Computed values

| formula | symmetry | system | theory | remark | result |
|---|---|---|---|---|---|
| Zr5Fe2Sb | I4/mcm | - | r2SCAN | - | energy above the convex hull 127 meV/atom; energy of cohesion 5.28 eV atom⁻¹; DOS at EF 0.82 per eV per atom; band value of the electronic specific heat coefficient 15.52 mJ/(mol K²); mass density 7.05 g/cc; formation energy E_f calculated with spin–orbit coupling (SOC) -0.237 eV atom⁻¹ |
| Ge₁₇Sb₃₀Te₃₄Se₁₉ glass | - | - | r2SCAN+rVV10 | a learned potential made the glass | S_vib at T = 300 K 5.65 k_B per atom; zero-point vibrational energy 19.9 meV/atom |
| CsLuSe2 | R-3m | - | r2SCAN+rVV10 | - | vibrational contribution to the entropy at 50 K 30.4 J/(mol K); vibrational contribution to the entropy at 100 K 76.0 J/(mol K); vibrational contribution to the entropy at 200 K 137.2 J/(mol K); vibrational contribution to the entropy at 298 K 175.6 J/(mol K); vibrational contribution to the entropy at 600 K 244.4 J/(mol K); vibrational contribution to the entropy at 1000 K 295.2 J/(mol K) |
| PdTl | P6₃/mmc | - | first-order quasi-harmonic phonons in HSE06 (with r2SCAN's k-mesh correction) | - | average linear thermal expansion coefficient at 300 K (HSE06) 16.0 ppm/K; HSE06 average coefficient of linear thermal expansion between 300 and 1000 K 16.3 ppm/K; mode-averaged Gruneisen parameter ⟨γ⟩ from HSE06 at T = 300 K 2.00; (∂P/∂T)_V at 300 K (HSE06) 3.75 MPa/K; Reuss bulk modulus BR at 300 K (HSE06) 73.5 GPa; HSE06 isobaric heat capacity at 300 K 50.8 J/(mol K) |
| Mg₃GaSn₄ | Pmmm | - | r2SCAN | - | energy above the convex hull 146 meV/atom; energy of cohesion 2.63 eV atom⁻¹; DOS at EF 0.41 per eV per atom; band value of the electronic specific heat coefficient 7.60 mJ/(mol K²); mass density 5.50 g/cc; formation energy E_f calculated with spin–orbit coupling (SOC) -0.003 eV atom⁻¹ |
| Y3MgIn2 | Cmmm | - | r2SCAN | - | energy above the convex hull 26 meV/atom; energy of cohesion 3.64 eV atom⁻¹; DOS at EF 0.60 per eV per atom; band value of the electronic specific heat coefficient 8.40 mJ/(mol K²); mass density 5.40 g/cc |
| CaPtAl2Si | I4mm | - | r2SCAN | - | energy above the convex hull 0.0 meV/atom; energy of cohesion 4.79 eV atom⁻¹; DOS at EF 0.26 per eV per atom; band value of the electronic specific heat coefficient 3.05 mJ/(mol K²); mass density 5.70 g/cc; formation energy E_f calculated with spin–orbit coupling (SOC) -0.865 eV atom⁻¹ |
| MoV₄ | I4/m | - | PBEsol+DMFT | - | linear specific heat coefficient γ 20.730 mJ/(mol K²) |
| HfTaW₂ | R3m | - | a learned potential, quasi-harmonic to first order, at constant pressure, without any electrons' part, on a structure that the potential relaxed and DFT didn't | - | heat capacity at constant pressure at 300 K by a learned potential 96.4 J/(mol K) |
| SrCu₂Ge | P6₃/mmc | - | r2SCAN | - | energy above the convex hull 66 meV/atom; energy of cohesion 3.66 eV atom⁻¹; DOS at EF 0.33 per eV per atom; band value of the electronic specific heat coefficient 3.12 mJ/(mol K²); mass density 5.88 g/cc |
| Sr₂Pt₄SnSi₃ | P4̄m2 | - | r2SCAN | - | energy above the convex hull 59 meV/atom; energy of cohesion 5.27 eV atom⁻¹; DOS at EF 0.39 per eV per atom; band value of the electronic specific heat coefficient 9.2 mJ/(mol K²); mass density 9.90 g/cc; formation energy E_f calculated with spin–orbit coupling (SOC) -0.889 eV atom⁻¹ |
| BaHf(BO₃)₂ | R3̄c | - | r2SCAN | - | vibrational contribution to the entropy at 50 K 21 J/(mol K); vibrational contribution to the entropy at 100 K 61 J/(mol K); vibrational contribution to the entropy at 200 K 135 J/(mol K); vibrational contribution to the entropy at 298 K 193 J/(mol K); vibrational contribution to the entropy at 600 K 326 J/(mol K); vibrational contribution to the entropy at 1000 K 441 J/(mol K) |
| CrCo₃ | I4/mmm | - | PBEsol+DMFT | - | linear specific heat coefficient γ 27.748 mJ/(mol K²) |
| Fe₃AuAl₄ | P4/mmm | - | r2SCAN | - | energy above the convex hull 85 meV/atom; energy of cohesion 4.21 eV atom⁻¹; DOS at EF 0.61 per eV per atom; band value of the electronic specific heat coefficient 11.52 mJ/(mol K²); mass density 7.47 g/cc; formation energy E_f calculated with spin–orbit coupling (SOC) -0.251 eV atom⁻¹ |
| CaAuInGa | Cmc2₁ | - | r2SCAN | - | energy above the convex hull 22 meV/atom; energy of cohesion 3.30 eV atom⁻¹; DOS at EF 0.26 per eV per atom; band value of the electronic specific heat coefficient 2.48 mJ/(mol K²); mass density 8.10 g/cc; formation energy E_f calculated with spin–orbit coupling (SOC) -0.633 eV atom⁻¹ |
| NbWC₂ | Pmc2₁ | (2,2) superlattice | PBEsol+DMFT | - | linear specific heat coefficient γ 5.336 mJ/(mol K²) |
| L12 TaIr₃ | - | - | r2SCAN | - | vibrational contribution to the entropy at 50 K 10.4 J/(mol K); vibrational contribution to the entropy at 100 K 45.2 J/(mol K); vibrational contribution to the entropy at 200 K 102.0 J/(mol K); vibrational contribution to the entropy at 298 K 139.2 J/(mol K); vibrational contribution to the entropy at 600 K 207.2 J/(mol K); vibrational contribution to the entropy at 1000 K 258.0 J/(mol K) |
| Rh₃SnB | R3̄m | - | r2SCAN | - | energy above the convex hull 40 meV/atom; energy of cohesion 5.57 eV atom⁻¹; DOS at EF 0.59 per eV per atom; band value of the electronic specific heat coefficient 7.00 mJ/(mol K²); mass density 10.22 g/cc; formation energy E_f calculated with spin–orbit coupling (SOC) -0.408 eV atom⁻¹ |
| AgZn₇Al₄ | P3̄m1 | - | r2SCAN | - | energy above the convex hull 33 meV/atom; energy of cohesion 2.28 eV atom⁻¹; DOS at EF 0.26 per eV per atom; band value of the electronic specific heat coefficient 7.4 mJ/(mol K²); mass density 6.13 g/cc |
| Na(H3PO4)(HSO4) | P21 | - | r2SCAN+rVV10 | - | constant-volume heat capacity (Cv, 50 K) 45 J/(mol K); constant-volume heat capacity (Cv, 100 K) 92 J/(mol K); constant-volume heat capacity (Cv, 200 K) 153 J/(mol K); constant-volume heat capacity (Cv, 298 K) 198 J/(mol K); constant-volume heat capacity (Cv, 600 K) 280 J/(mol K); constant-volume heat capacity (Cv, 1000 K) 322 J/(mol K) |
| Mo2Ni3Si | P63/mmc | - | r2SCAN | - | energy above the convex hull 7 meV/atom; energy of cohesion 5.33 eV atom⁻¹; DOS at EF 0.72 per eV per atom; band value of the electronic specific heat coefficient 10.20 mJ/(mol K²); mass density 9.11 g/cc |
| GaAlO₃ | Pna2₁ | - | r2SCAN | - | constant-volume heat capacity (Cv, 50 K) 6.5 J/(mol K); constant-volume heat capacity (Cv, 100 K) 26.0 J/(mol K); constant-volume heat capacity (Cv, 200 K) 62.5 J/(mol K); constant-volume heat capacity (Cv, 298 K) 85.5 J/(mol K); constant-volume heat capacity (Cv, 600 K) 112.0 J/(mol K); constant-volume heat capacity (Cv, 1000 K) 120.0 J/(mol K) |
| La₂Ir₃PtGe₄ | P4̄m2 | - | r2SCAN | - | energy above the convex hull 42 meV/atom; energy of cohesion 5.93 eV atom⁻¹; DOS at EF 0.48 per eV per atom; band value of the electronic specific heat coefficient 11.2 mJ/(mol K²); mass density 11.8 g/cc; formation energy E_f calculated with spin–orbit coupling (SOC) -0.871 eV atom⁻¹ |
| MgHfPd2 | Fm-3m | +1% biaxial strain in the (111) plane | PBEsol+DMFT | - | linear specific heat coefficient γ 5.544 mJ/(mol K²) |
| K₃Ag₂PdCl₉ | P3̄m1 | - | r2SCAN+rVV10 | - | energy above the convex hull 6 meV/atom; energy of cohesion 3.05 eV atom⁻¹; DOS at EF 0.16 per eV per atom; band value of the electronic specific heat coefficient 5.9 mJ/(mol K²); mass density 3.37 g/cc |
| Cr₃N₂ | R3̄c | (0001) facet, thickness t = 7.1 Å | PBEsol+DMFT | - | linear specific heat coefficient γ 18.440 mJ/(mol K²) |
| Sc6NiRh2 | Fmmm | - | r2SCAN | - | energy above the convex hull 67 meV/atom; energy of cohesion 4.95 eV atom⁻¹; DOS at EF 0.72 per eV per atom; band value of the electronic specific heat coefficient 15.30 mJ/(mol K²); mass density 5.14 g/cc |
| Co₄CuSe₈ | F4̄3m | (111) in-plane biaxial strain of -1% | PBEsol+DMFT | - | linear specific heat coefficient γ 23.09 mJ/(mol K²) |
| La2NiIr3Al4 | P-4m2 | - | r2SCAN | - | energy above the convex hull 34 meV/atom; energy of cohesion 5.68 eV atom⁻¹; DOS at EF 0.57 per eV per atom; band value of the electronic specific heat coefficient 13.5 mJ/(mol K²); mass density 9.12 g/cc; formation energy E_f calculated with spin–orbit coupling (SOC) -0.842 eV atom⁻¹ |
| Ag₂InSbO₆ | Pnnn | - | PET-OMat, harmonic, on a structure that the potential relaxed and DFT didn't | - | MLIP ratio of the top to the bottom of the first phonon gap (1 if gapless) 1.02; ZPE (MLIP) 53.0 meV/atom; vibrational entropy at 298 K by a learned potential 253 J/(mol K) |
| Zr₂VC | P6₃/mmc | (112̄0) facet, thickness t = 4.8 Å | PBEsol+DMFT | - | linear specific heat coefficient γ 10.540 mJ/(mol K²) |
| SrCuAs | P6₃/mmc | - | r2SCAN | - | frequency of the lowest Γ-point optical mode (negative values denote imaginary frequencies) 79.67 cm⁻¹; orientation-averaged linear thermal expansion coefficient αL(300 K) 14.12 ppm/K; mean Gruneisen parameter ⟨γ⟩ (300 K) 1.487; heat capacity Cp at 300 K 73.56 J/(mol K); standard entropy at 298.15 K 113.22 J/(mol K) |